Computed values

According to DFT (r2SCAN), Ta (P6/mmm) (remark: the magnetic order is undecided) has a largest atom-resolved magnetic moment of 0.07 Bohr magnetons, a magnetization of 0.02 T, a Fermi-level spin polarization magnitude of 6 % and an energy by which FM order is favored over the best competing order of 0.2 meV per magnetic atom.
According to r²SCAN-L, the neutral barium vacancy (VBa) in ordered Ba0.5Ca0.5ZnGa (P-3m1) (cell size N_atoms = 24) has an electronic density of states near the Fermi level (within about 0.4 eV) of 0.499 states/eV per atom.
At the HSE06+D3 level, orthorhombic S2Si (Ibam) (temperature: 300) shows a lattice part of the thermal conductivity parallel to c at room temperature (Boltzmann transport theory, HSE06 hybrid DFT) of 37.93 W/(m·K).
According to DFT (r2SCAN), Zr8Co2Pt (C2/m) has a cobalt electric field gradient (Vzz) of 5.14 ×10²¹ V/m², a cobalt electric field gradient (EFG) asymmetry parameter of 0.71, a Co quadrupolar coupling magnitude of 52.2 MHz and a highest Co NQR frequency of 10.6 MHz.